Computed values

1. MoPtCu [P-6m2]: GGA-PBEsol formation energy from the elements -0.14 eV atom⁻¹
2. AlAg₅Zn₂ [#139]: PET-OMAD-S (machine-learned potential) formation energy from the elements -0.06 eV atom⁻¹
3. Co₃CuSe₄S₄ [#12]: r2SCAN+rVV10 formation energy from the elements -0.33 eV atom⁻¹
4. ZrCrCo [#38]: r²SCAN formation energy from the elements -0.03 eV atom⁻¹